Calculated properties

At the rev-vdW-DF2 level, a (100) film of NbIr2Cu (about 8 Å thick ({110} on the underlying tetragonal axes), with Zn for the outermost Cu) shows a calculated band gap of 0.00 eV.